DFT results

## ordered W<sub>0.75</sub>Mo<sub>0.25</sub>S<sub>2</sub> (P-6m2)
r2SCAN and r2SCAN+rVV10 results
max. EO coefficient r<sub>ij</sub>: 0.09 pm/V
largest EO figure of merit n³r: 4.64 pm/V
max. EO figure of merit n³r/ε<sub>r</sub> (ε<sub>r</sub> parallel to the field): 0.35 pm/V